Crystal  Symmetry  Theory  Remark  Result
ZnFeGaO4  Imma  r2SCAN+U  -  cell volume 295.7 Å³; number of formula units Z 4
MgCu2-type ZrW₂  -  PET-OMAD-S (machine-learned potential)  -  volume of the conventional unit cell (24 atoms) 435.8 Å³
tetragonal Re₈Ge  I4/mmm  BEEF-vdW  -  volume of the unit cell 271.9 Å³; number of formula units Z 2
trigonal hafnium silicate  P3̄m1  DFT-PBE  -  cell volume (12 atoms) 272.0 Å³
monoclinic V₄CrW  P2/m  SevenNet-l3i5 (machine-learned potential)  -  cell volume V (Z = 1) 80.69 Å³; volume per atom 13.45 Å³
orthorhombic Ru₅CuAl₆  Cmmm  DFT-PBEsol  -  cell volume V (Z = 2) 314.5 Å³
Y4SnSiS2  I-4m2  SevenNet-0 (machine-learned potential)  -  cell volume V 391.0 Å³; number of formula units Z 2
AcFeO6I  P312  DFT-PBEsol  doubtful  volume of the unit cell 123.7 Å³; number of formula units Z 1